Simulation summary

tetragonal CoCu4Ru (space group P4/mmm, tetragonal)
functional: PBEsol
unit cell volume (Z = 1): 82.27 Å³